Computed values

Q: What does DFT-PBEsol give for antifluorite Rb2S in Fm-3m (+2.25% uniaxial strain along [001])?
A: The shear modulus (Hill average) is 8.01 GPa, the Young's modulus (Hill average) is 20.83 GPa, the energy relative to the unstrained cell is 0.989 meV/atom, the uniaxial stress, positive in tension is 0.586 GPa and the Poisson's ratio (Hill average) is 0.301.

Q: What does HSE06 with spin-orbit coupling give for WTa<sub>2</sub>Bi<sub>2</sub>K<sub>2</sub>O<sub>12</sub> in R-3?
A: The spin splitting at the conduction edge in HSE06 is 0.000 meV, the band gap with spin-orbit coupling in HSE06 is 3.49 eV, the spin splitting at the valence edge in HSE06 is 0.000 meV, the Rashba coefficient of the conduction edge in HSE06 is 0.00 eV Å, the linear coefficient of the valence edge's spin splitting in HSE06 is 0.00 eV Å and the excess of the least direct gap over the band gap with spin-orbit coupling in HSE06 is 0.00 eV.

Task: estimate the revTPSS result for GaAl2BN4 in I-42m (-0.8% biaxial strain in the (100) plane).
Answer: hole mass (harmonic mean over directions) 0.573 m_e, energy relative to the unstrained cell 1.447 meV/atom and mean in-plane stress, positive in tension -2.908 GPa

Q: What does rev-vdW-DF2 give for a nanosheet of WTe<sub>2</sub> (tungsten(IV) telluride) (2L, θ = 180°, Te-over-hollow registry)?
A: The calculated smallest direct gap is 1.108 eV.

Task: estimate the DFT-PBEsol result for Mo<sub>2</sub>Ti<sub>2</sub>CN in I-4m2.
Answer: resistivity times mean free path, ρλ (in the basal plane) 10.71 10⁻¹⁶ Ω m², resistivity times mean free path, ρλ (along c) 11.70 10⁻¹⁶ Ω m², Poisson's ratio (Hill average) 0.298, longitudinal speed of sound in a polycrystal 6.918 km/s, transverse speed of sound in a polycrystal 3.710 km/s and elastic Debye temperature 533.3 K

Task: estimate the r2SCAN+rVV10 result for ZnAl<sub>2</sub>Te<sub>4</sub> (zinc aluminum telluride) in Pc.
Answer: density 4.89 g/cm³, energy above competing phases 7 meV/atom and cohesive energy 3.29 eV/atom
Experiment gives ZnAl2Te4 (defect chalcopyrite (uncertain), I-4) a density of 4.95 g/cm³.

Q: What does rev-vdW-DF2 give for a nanosheet of rhombohedral germanium(II) selenide in R3m (3 ML)?
A: The cleavage energy is 0.9 J/m².

Task: estimate the DFT (LDA) result for ZnHgSSe in P3m1.
Answer: shear modulus (Hill average) 21.34 GPa, Young's modulus (Hill average) 57.73 GPa, elastic constant C11 86.21 GPa, elastic constant C12 48.80 GPa, elastic constant C13 48.68 GPa and elastic constant C33 132.4 GPa